compound; space group; functional; result
Ca₂Al₂Hf₂O₉; No. 60; r²SCAN; "energy above hull (E_hull) 0.0 meV per atom; cohesive energy of the solid 6.86 eV/atom; density 5.64 g/cc; ΔEf with SOC -3.549 eV/atom"
Cs₆SF₄; No. 63; r2SCAN+rVV10; "energy above hull (E_hull) 25 meV per atom; cohesive energy of the solid 3.47 eV/atom; density 4.57 g/cc"